DFT results

- carbon dioxide (CO2) [R-3m]: r²SCAN+rVV10 theoretical density 1.80 g/cm3, atomization energy per atom 5.84 eV/atom [measured: CO2 (solid, Pa-3): density 1530 kg/m³ (194 K)]
- Mg2Zn3SeS4 [I-4m2], F atom occupying a Se lattice site, at the chemical potential limit most favorable to the defect: r²SCAN with HSE06 band edges charge-state +1 formation energy (EF at the VB maximum) -0.64 eV, charge-state 0 formation energy (EF at the VB maximum) 1.92 eV, charge-state -1 formation energy (EF at the VB maximum) 5.13 eV
- low-temperature argyrodite Cu8GeS6: r²SCAN C44 28.8 GPa, C55 33.2 GPa, C66 26.2 GPa
- YNiCu2Ga [Imm2]: r²SCAN mean atoms-in-molecules (AIM) charge on Y 1.75 e, mean atoms-in-molecules (AIM) charge on Ni -0.78 e, mean atoms-in-molecules (AIM) charge on Cu -0.47 e, mean atoms-in-molecules (AIM) charge on Ga -0.03 e
- Ti2RuNi2Si5 [P4mm]: RPA@r²SCAN energy relative to the P4/mmm ordering -4.525 meV atom⁻¹
- Co5PtCu [I4mm], +0.75% shear strain between [110] and [001]: r²SCAN net magnetization 1.4 Bohr magnetons per atom
- AgInS2O8 [C2/m]: HSE strong-absorption edge at α = 10 × 10⁴ cm⁻¹ 7.367 eV, R at 589 nm 5.751 %, refractive index n (λ = 589 nm) 1.631, 589 nm extinction coefficient 0.000, refractive index n (λ = 193 nm) 1.768, 193 nm extinction coefficient 0.046
- Al2SbAs [P-6m2], (1+1) SL: OFR2 density of electronic states g(E) within roughly 0.4 eV on either side of the Fermi level 0.345 states/eV per atom
- GeSiO4 [I-4]: r²SCAN Kurtz–Perry effective second-harmonic generation coefficient dKP 1.06 pm/V, largest second-harmonic generation d coefficient for all-parallel polarisations 1.46 pm/V, Miller coefficient 0.412 pm/V
- Sr6PdAu2 [Pnnm]: r²SCAN calculated E_gap 0.0 eV
- FeGaO4 [I41md], +1.6% biaxial strain in (001), no Poisson relaxation: HSE12s highest spin magnetic moment among all atomic sites 3.326 μB
- Ba3CaHf2S8 [P-3m1]: SevenNet-l3i5 (machine-learned potential) (remark: without LO-TO splitting) highest-frequency Γ mode without LO–TO splitting 454 cm^-1